crystal & space group & method & result \\
\hline
BaAu$_2$Se$_2$ & I4$_1$/amd, No. 141 & r2SCAN+rVV10 shifted to the HSE06 gap & ordinary-ray index of refraction at a wavelength of 589 nm 2.67; real part of the refractive index for E ∥ c at 589 nm 2.88 \\
Ruddlesden-Popper Ba$_2$ZrO$_4$ & I4/mmm, No. 139 & r2SCAN shifted to the HSE06 gap & ordinary-ray index of refraction at a wavelength of 589 nm 2.00; real part of the refractive index for E ∥ c at 589 nm 2.05 \\
Nd(SO$_4$)Cl & P2$_1$/c, No. 14 & r2SCAN shifted to the HSE06 gap & n(589 nm) at 13° from the a axis 1.79; refractive index at 37° from [001] at a wavelength of 589 nm 1.79; RI at 589 nm (along b) 1.82 \\
CsCrAs$_2$O$_7$ & P2$_1$/c, No. 14 & r2SCAN+U shifted to the HSE06 gap & n(589 nm) at 28° from the a axis 1.77; RI at 589 nm (along b) 1.78; refractive index at 44° from [001] at a wavelength of 589 nm 1.80 \\
GdDyS$_2$Br$_2$ & Pmm2, No. 25 & r2SCAN+rVV10 shifted to the HSE06 gap & refractive index at 589 nm for light polarized along a 2.24; RI at 589 nm (along b) 2.29; real part of the refractive index for E ∥ c at 589 nm 2.13 \\
Hf$_2$ZrN$_4$ & Cmcm, No. 63 & r2SCAN shifted to the HSE06 gap & refractive index at 589 nm for light polarized along a 3.89; RI at 589 nm (along b) 3.29; real part of the refractive index for E ∥ c at 589 nm 3.06 \\
C$_6$H$_6$N$_2$S & P2$_1$/c, No. 14 & r2SCAN+rVV10 shifted to the HSE06 gap & refractive index at 7° from [001] at a wavelength of 589 nm 1.67; RI at 589 nm (along b) 2.04; refractive index nearly perpendicular to (100) at a wavelength of 589 nm 2.15 \\
C$_{10}$H$_{10}$N$_2$O$_4$ & P2$_1$/c, No. 14 & r2SCAN+rVV10 shifted to the HSE06 gap & refractive index n for 589 nm light polarised almost normal to the a–b plane 1.59; RI at 589 nm (along b) 1.66; n(589 nm) at 7° from the a axis 1.94 \\
CaLa$_2$BiO$_6$ & R3, No. 146 & r2SCAN shifted to the HSE06 gap & ordinary-ray index of refraction at a wavelength of 589 nm 2.33; real part of the refractive index for E ∥ c at 589 nm 2.15 \\
CsCoInF$_6$ & Imma, No. 74 & r2SCAN+U shifted to the HSE06 gap & refractive index at 589 nm for light polarized along a 1.51; RI at 589 nm (along b) 1.49; real part of the refractive index for E ∥ c at 589 nm 1.50 \\
Fr$_3$Rb$_2$IO$_6$ & C2/m, No. 12 & r2SCAN shifted to the HSE06 gap & refractive index nearly perpendicular to (100) at a wavelength of 589 nm 1.83; RI at 589 nm (along b) 1.85; refractive index at 5° from [001] at a wavelength of 589 nm 1.86 \\
RbTl$_2$VCl$_5$ & Immm, No. 71 & r2SCAN+U+rVV10 shifted to the HSE06 gap & refractive index at 589 nm for light polarized along a 1.92; RI at 589 nm (along b) 1.89; real part of the refractive index for E ∥ c at 589 nm 1.97 \\
C$_{16}$H$_{22}$N$_2$ & P$\bar{1}$, No. 2 & r2SCAN+rVV10 shifted to the HSE06 gap & refractive index at 589 nm in a direction 43° from the b axis 1.60; refractive index at 7° from [001] at a wavelength of 589 nm 1.82; n(589 nm) at 32° from the a axis 1.95 \\
C$_8$H$_2$CdCl$_2$O$_4$ & P2$_1$/c, No. 14 & r2SCAN+rVV10 shifted to the HSE06 gap & refractive index at 16° from [001] at a wavelength of 589 nm 1.64; RI at 589 nm (along b) 1.99; n(589 nm) at 19° from the a axis 2.11 \\
Cs$_6$SF$_4$ & Cmcm, No. 63 & r2SCAN+rVV10 shifted to the HSE06 gap & refractive index at 589 nm for light polarized along a 1.75; RI at 589 nm (along b) 1.77; real part of the refractive index for E ∥ c at 589 nm 1.73 \\
Sr$_3$In$_2$P$_4$ & Pnnm, No. 58 & r2SCAN+rVV10 shifted to the HSE06 gap & refractive index at 589 nm for light polarized along a 3.07; RI at 589 nm (along b) 3.34; real part of the refractive index for E ∥ c at 589 nm 3.28 \\
Tm$_2$S$_2$ICl & Pmm2, No. 25 & r2SCAN+rVV10 shifted to the HSE06 gap & refractive index at 589 nm for light polarized along a 2.27; RI at 589 nm (along b) 2.28; real part of the refractive index for E ∥ c at 589 nm 2.17 \\
Ra$_2$AcTaO$_6$ & C2/m, No. 12 & r2SCAN shifted to the HSE06 gap & RI at 589 nm (along b) 2.04; n(589 nm) at 20° from the a axis 2.04; refractive index at 15° from [001] at a wavelength of 589 nm 2.05 \\
RbAgYBr5 & C2/c & r2SCAN+rVV10 shifted to the HSE06 gap & n(589 nm) at 31° from the a axis 1.84; refractive index at 49° from [001] at a wavelength of 589 nm 1.87; RI at 589 nm (along b) 1.88 \\
Mg$_3$CrH$_8$ & P2$_1$2$_1$2$_1$, No. 19 & r2SCAN shifted to the HSE06 gap & refractive index at 589 nm for light polarized along a 2.25; RI at 589 nm (along b) 2.30; real part of the refractive index for E ∥ c at 589 nm 2.29 \\
Rb$_2$PoBr$_6$ & I4/m, No. 87 & r2SCAN+rVV10 shifted to the HSE06 gap & ordinary-ray index of refraction at a wavelength of 589 nm 2.25; real part of the refractive index for E ∥ c at 589 nm 2.23 \\
C$_{14}$H$_{11}$KO$_4$ & C2/c, No. 15 & r2SCAN+rVV10 shifted to the HSE06 gap & RI at 589 nm (along b) 1.58; refractive index at 31° from [001] at a wavelength of 589 nm 1.85; n(589 nm) at 37° from the a axis 1.96 \\
NaBi$_2$MnO$_6$ & R3, No. 146 & r2SCAN+U shifted to the HSE06 gap & ordinary-ray index of refraction at a wavelength of 589 nm 2.87; real part of the refractive index for E ∥ c at 589 nm 2.47 \\
C13H17BrClNO2 & P21 & r2SCAN+rVV10 shifted to the HSE06 gap & refractive index nearly perpendicular to (100) at a wavelength of 589 nm 1.63; RI at 589 nm (along b) 1.64; refractive index at 7° from [001] at a wavelength of 589 nm 1.78 \\